When Ba$_3$Ca$_2$Si$_2$N$_6$ (C2/c) is calculated with HSE06, the total magnetization is 0.00 μB per formula unit.
When LiMg2GaTe4 (I-42m) is calculated with r2SCAN+rVV10, the magnetic moment per formula unit is 0.00 μB.
When PtNi3O6 (R3) is calculated with r2SCAN (remark: not the ground state), the total magnetic moment is 4.0 μB per formula unit.
When YCdPb (P6$_3$mc) is calculated with r2SCAN, the net moment per formula unit is 0.00 μB.
We ran r2SCAN on Re$_2$Al$_2$GeSi (P4mm) and found that its total spin moment is 0.00 μB per formula unit.
We ran r2SCAN+rVV10 on CuCo$_2$Ge$_2$ (Pmma) and found that its magnetic moment is 0.89 μB per formula unit.
We ran r2SCAN+SOC on ScTiMn$_2$ (P4/mmm) (remark: doubtful; another spin order may be lower) and found that its magnetic moment per formula unit is 3.37 μB.
We ran r2SCAN+rVV10 on NaSn$_2$Se$_3$ (C2/m) and found that its total spin moment is 0.00 μB per formula unit.
We ran r2SCAN+rVV10 on K$_2$Sn$_2$O$_3$ (I2$_1$3) and found that its magnetic moment is 0.00 μB per formula unit.
We ran HSE06 on zircon-type LuCrO$_4$ and found that its total spin moment is 0.00 μB/formula unit.
We ran r2SCAN on Ga$_2$V$_3$S$_6$ (P-3m1) and found that its total spin moment is 0.00 μB/formula unit.
When NbVBC (Cmcm) is calculated with r2SCAN, the magnetic moment is 0.34 μB per formula unit.
We ran r2SCAN on AuGeN (Pca2$_1$) and found that its total magnetic moment is 0.00 μB per formula unit.
We ran r2SCAN on Ca3CuIrO6 (C2/c) and found that its total spin moment is 0.00 μB/formula unit.
We ran r2SCAN on TiMn2Al5 (I4/mmm) and found that its magnetic moment is 5.56 μB per formula unit.
We ran r2SCAN on Ta$_3$GeC$_2$ (P6$_3$/mmc) and found that its total magnetic moment is 0.00 μB/formula unit.